TPSS run on ZrRuSb (F-43m) finished: unit cell volume (12 atoms) = 251.3 Å³
r2SCAN meta-GGA run on Ag₂HfGeO₅ (Pna2₁, #33) finished: unit cell volume = 478.1 Å³, number of atoms in the cell = 36
r²SCAN+U run on BaLa₂Cr₂TiO₉ (Cmmm, #65) finished: unit cell volume = 360.9 Å³, number of formula units Z = 2, volume per atom = 12.03 Å³
DFT (PBEsol) run on RhPtAl₂ (P4/mmm, #123) finished: unit cell volume (4 atoms) = 54.85 Å³, volume per atom = 13.71 Å³